Computed values

Within r²SCAN+D3(BJ), an atomically thin sheet of WSTe (two layers, parallel, S over W) is found to have a binding energy of the two layers of 0.455 J/m².
A sheet of Sb2SSe2 (two layers, parallel, Se over Se) was studied in rev-vdW-DF2, where its binding energy of the two layers equals 0.199 J/m².